We ran r2SCAN meta-GGA on the (100) surface plane of monoclinic Ga<sub>3</sub>N<sub>5</sub>Sr<sub>3</sub> (C2/c, monoclinic) and found that its VBM depth below vacuum is 2.34 eV.

When a Si vacancy defect in tetragonal As<sub>4</sub>Ga<sub>2</sub>MgSi (I-42m, tetragonal) (in the growth that favours it most) is calculated with r2SCAN with HSE06 band edges (remark: further charges may be stable), the E<sub>f</sub>(q = +2, E<sub>F</sub> = E<sub>VBM</sub>) is 1.30 eV, the E<sub>f</sub>(q = +1, E<sub>F</sub> = E<sub>VBM</sub>) is 1.96 eV, the E<sub>f</sub>(q = 0, E<sub>F</sub> = E<sub>VBM</sub>) is 2.42 eV, the E<sub>f</sub>(q = -1, E<sub>F</sub> = E<sub>VBM</sub>) is 3.49 eV, the E<sub>f</sub>(q = -2, E<sub>F</sub> = E<sub>VBM</sub>) is 4.66 eV and the E<sub>f</sub>(q = -3, E<sub>F</sub> = E<sub>VBM</sub>) is 6.24 eV.

When n-type conduction in orthorhombic In<sub>2</sub>S<sub>3</sub> (Cmc2<sub>1</sub>, orthorhombic) is calculated with HSE06 + spin-orbit coupling, the Seebeck coefficient at 300 K and a carrier concentration of 1e+18 cm⁻³ is -280 μV/K, the Seebeck coefficient at 300 K and a carrier concentration of 1e+19 cm⁻³ is -111 μV/K and the Seebeck coefficient at 300 K and a carrier concentration of 1e+20 cm⁻³ is -28 μV/K.

We ran r2SCAN meta-GGA on tetragonal Al<sub>2</sub>Cu<sub>4</sub>ScZr (P4/mmm, tetragonal) and found that its EFG V<sub>zz</sub> (Sc) is 0.64 ×10²¹ V/m², its electric field gradient asymmetry η at the scandium nucleus is 0.00, its abs(C<sub>Q</sub>) for Sc is 3.40 MHz, its highest zero-field quadrupole resonance frequency of the Sc nuclei is 0.729 MHz, its EFG V<sub>zz</sub> (Zr) is -1.27 ×10²¹ V/m² and its electric field gradient asymmetry η at the zirconium nucleus is 0.00.

When trigonal CrO<sub>6</sub>RuTl (P-31c, trigonal) is calculated with DFT (PBEsol) (remark: doubtful: the cell isn't fully relaxed), the DOS near E<sub>F</sub> (about ±0.4 eV) is 0.674 states/eV per atom, the DOS spin polarization near E<sub>F</sub> is 10.95 %, the largest on-site spin moment is 1.349 μ_B and the relative energy vs. P312 ordering is 4.925 meV atom⁻¹.

When hexagonal CuLuO<sub>2</sub> (P6<sub>3</sub>/mmc, hexagonal) is calculated with PET-OMat-S+D3(BJ) (machine-learned potential) (remark: without LO-TO splitting), the highest-frequency Γ mode without LO–TO splitting is 738 cm^-1.

We ran r2SCAN and r2SCAN+rVV10 on hexagonal AsKSn (P6<sub>3</sub>mc, hexagonal) and found that its ε<sub>s</sub> is 11.1.

When monoclinic AsCe<sub>3</sub>Cl<sub>2</sub>S<sub>5</sub> (Cc, monoclinic) is calculated with r2SCAN meta-GGA, the J<sub>s</sub> is 0.13 T.

When CuSn2O3 (P-1) is calculated with r2SCAN+rVV10, the calculated density is 7.32 g/cm3, the E<sub>compound</sub> − E<sub>competing</sub> phases is 56 meV atom⁻¹, the cohesive energy (E<sub>coh</sub>) is 4.68 eV/atom and the DOS at the Fermi level is 0.09 per eV per atom.

When trigonal Mn<sub>2</sub>Sb<sub>2</sub>Sr (P-3m1, trigonal) (+2% biaxial strain in the (0001) plane) is calculated with r2SCAN meta-GGA (remark: not the ground state; doubtful: it relaxed to a cell whose proportions differ from the given one's by over 8%), the minimum optical phonon frequency ω<sub>min</sub> at the Γ point (imaginary modes negative) is 60.13 cm^-1.

We ran r2SCAN+rVV10 on monoclinic C<sub>10</sub>H<sub>18</sub>N<sub>2</sub>NiO<sub>8</sub> (P2<sub>1</sub>/c, monoclinic) and found that its effective density of states at the valence band edge at 300 K is 9.4e+19 per cm³, its energy separation to the next valence band of the same spin is 0.06 eV and its absolute energy difference between the majority- and minority-spin VBMs is 0.32 eV.

We ran r2SCAN meta-GGA on rhombohedral Ca<sub>2</sub>EuO<sub>8</sub>V<sub>2</sub> (R-3m, rhombohedral) and found that its cell volume per atom is 13.0 Å3/atom.

We ran r2SCAN meta-GGA on K2NiF4-type Ba2RuO4 (I4/mmm) and found that its partial DOS of Ba 5d states at E<sub>F</sub> per eV and Ba atom is 0.044, its partial DOS of Ru 4d states at E<sub>F</sub> per eV and Ru atom is 1.29 and its partial DOS of O 2p states at E<sub>F</sub> per eV and O atom is 0.14.

When triclinic Br<sub>6</sub>SnU (P-1, triclinic) is calculated with r2SCAN+rVV10, the 45 component of the elastic stiffness tensor in Voigt notation is -0.2 GPa, the 46 component of the elastic stiffness tensor in Voigt notation is 0.0 GPa and the 56 component of the elastic stiffness tensor in Voigt notation is 0.5 GPa.

When BaSr2S3 (Immm) is calculated with r2SCAN+rVV10, the modulus of rigidity is 31.9 GPa, the Young's modulus is 79.2 GPa, the Poisson's ratio ν is 0.24, the calculated density is 3.89 g/cm3, the bulk modulus is 51.2 GPa and the universal anisotropy index (5G_V/G<sub>R</sub> + K<sub>V</sub>/K<sub>R</sub> − 6) is 0.69.

We ran r2SCAN+U on the (01-11) surface of Sr3MnSi2O8 (P-3m1) (ending in half a plane of Sr over O, from the bulk band edges) and found that its VBM depth below vacuum is 3.26 eV.

When a Ga vacancy defect neighboring Ga-site Mg in GaN is calculated with HSE06 hybrid DFT (remark: Mg_Ga–v_Ga(+2) can rearrange into a lower defect; the host may rearrange around Mg_Ga–v_Ga(+2); Mg_Ga–v_Ga can rearrange into a lower defect), the association energy for Mg<sub>Ga</sub><sup>0</sup> + Vac<sub>Ga</sub><sup>+1</sup> + h⁺ -> (Mg<sub>Ga</sub>-Vac<sub>Ga</sub>)<sup>+2</sup> (> 0 is attractive) is 1.93 eV.

When LaTiN2 (Pmmn) is calculated with r2SCAN meta-GGA, the ρλ along the worst axis is 21.2 ×10⁻¹⁶ Ω m².

We ran r2SCAN meta-GGA on tetragonal Hg<sub>2</sub>Se<sub>4</sub>Si (I-42m, tetragonal) and found that its calculated band gap is 1.08 eV.

When a Sm vacancy defect in rhombohedral O<sub>2</sub>RbSm (R-3m, rhombohedral) is calculated with r2SCAN with HSE06 band edges, the ZPL position for electron capture by a center of charge -2 is 3.04 eV, the reorganization energy for electron capture by the q = -2 defect is 1.02 eV, the average vibrational quantum for electron capture by a centre of charge -2 is 35 meV, the lower bound on the Huang–Rhys factor S for electron capture in charge state -2 is 29.0, the classical energy barrier to non-radiative electron capture by the defect in charge state -2 is 1.00 eV and the luminescence band maximum for radiative capture of an electron by the defect with charge -2 is 2.02 eV.

We ran rev-vdW-DF2 on rhombohedral COSe (R3m, rhombohedral) (at 2 GPa) and found that its m<sub>e</sub>* is 1.63 m0.

When CdP<sub>2</sub>Si chalcopyrite is calculated with r2SCAN meta-GGA (remark: without LO-TO splitting), the highest-frequency Γ mode without LO–TO splitting is 478 cm^-1.

We ran r2SCAN+rVV10 on Li2ThBr6 (P-31m) and found that its cell volume per atom is 29.2 Å3/atom.

We ran r2SCAN+rVV10 on monoclinic AgSe<sub>2</sub>Te<sub>3</sub>Y<sub>6</sub> (C2/m, monoclinic) and found that its EFG V<sub>zz</sub> (Ag) is -1.43 ×10²¹ V/m², its electric field gradient asymmetry η at the silver nucleus is 0.93, its EFG V<sub>zz</sub> (Se) is 0.23 ×10²¹ V/m² and its electric field gradient asymmetry η at the selenium nucleus is 0.27.

When orthorhombic AlAsO<sub>4</sub> (Cmcm, orthorhombic) is calculated with r2SCAN meta-GGA, the modulus of rigidity is 81 GPa and the Young's modulus is 198 GPa.

When RuAgCu2 (Pmm2) is calculated with HSE06 hybrid DFT, the cell volume per atom is 13.8 Å3/atom.

When tetragonal AgGe<sub>2</sub>Y<sub>2</sub> (P4/mbm, tetragonal) is calculated with r2SCAN meta-GGA, the plasma energy is 3.65 eV, the RMS Fermi velocity is 4.78 ×10⁵ m/s, the λ × ρ<sub>0</sub> is 19.2 ×10⁻¹⁶ Ω m², the minimum plasma frequency is 3.35 eV, the maximum plasma energy ħω_p is 3.80 eV and the ρλ along the most favorable axis is 19.2 ×10⁻¹⁶ Ω m².

When O-site F in triclinic HfO<sub>8</sub>Zr<sub>3</sub> (P1, triclinic) (site 1a at 0.34 0.36 0.4) is calculated with HSE06 hybrid DFT (remark: further charges may be stable), the transition level ε(-1/+1) measured from the VBM is 5.22 eV and the transition level ε(-1/+1) measured down from the CBM is 0.34 eV.

When Zn2(PO4)(OH) (Pnnm) is calculated with r2SCAN meta-GGA, the EFG V<sub>zz</sub> (H) is 4.25 ×10²¹ V/m², the electric field gradient asymmetry η at the hydrogen nucleus is 0.02, the abs(C<sub>Q</sub>) for H is 0.294 MHz, the highest zero-field quadrupole resonance frequency of the H nuclei is 0.222 MHz, the EFG V<sub>zz</sub> (P) is 1.00 ×10²¹ V/m² and the electric field gradient asymmetry η at the phosphorus nucleus is 0.06.

We ran r2SCAN meta-GGA on the (110) surface of YMoN3 (C2/c) (ending in half a plane of N over Y, from the bulk band edges) and found that its conduction band minimum below the vacuum level is 3.53 eV.

When trigonal K<sub>2</sub>N<sub>2</sub>Ti (P-3m1, trigonal) is calculated with optB86b-vdW, the calculated band gap is 0.00 eV.

When Ni10Co7Fe6Si7O40 (Pm) is calculated with r2SCAN meta-GGA, the cell volume per atom is 9.7 Å3/atom.